Q: What does r²SCAN+rVV10 with HSE06 band edges give for interstitial La in LaSb3Te6 [P21/m] (remark: further charges may be stable)?
A: The E(+3/+1) - E<sub>VBM</sub> is 0.45 eV and the E<sub>CBM</sub> - E(+3/+1) is 0.39 eV.

Q: What does r²SCAN+rVV10 with HSE06 band edges give for Nb on Ti's site in Li3TlTiS4 [P-43m]?
A: The E(+1/0) - E<sub>VBM</sub> is 2.62 eV, the donor ionization energy (+1/0) is 0.99 eV, the acceptor ionization energy (0/-1) is 3.24 eV and the E<sub>CBM</sub> - E(0/-1) is 0.36 eV.

Task: estimate the r²SCAN+rVV10 with HSE06 band edges result for a vacant Tl site in TlAgTe [Pnma].
Answer: acceptor ionization energy (0/-1) 0.01 eV and E<sub>CBM</sub> - E(0/-1) 1.08 eV

Task: estimate the HSE06 hybrid DFT result for a substitutional F impurity at the Te site in AgGaTe<sub>2</sub> [I-42d].
Answer: E(+1/-1) - E<sub>VBM</sub> 0.76 eV and E<sub>CBM</sub> - E(+1/-1) 0.52 eV